Computed values

Task: estimate the r2SCAN + SOC result for holes in LaAgO2 (space group P63/mmc).
Answer: thermopower at 600 K for a doping level of 1e+18 cm⁻³ 842 μV/K, thermopower at 600 K for a doping level of 1e+19 cm⁻³ 644 μV/K, thermopower at 600 K for a doping level of 1e+20 cm⁻³ 446 μV/K and thermopower at 600 K for a doping level of 1e+21 cm⁻³ 251 μV/K

Q: What does HSE06 + SOC give for electron transport in Ge(PO₄)F (space group Pnma)?
A: The thermopower at 600 K for a doping level of 1e+18 cm⁻³ is -496 μV/K, the thermopower at 600 K for a doping level of 1e+19 cm⁻³ is -300 μV/K and the thermopower at 600 K for a doping level of 1e+20 cm⁻³ is -126 μV/K.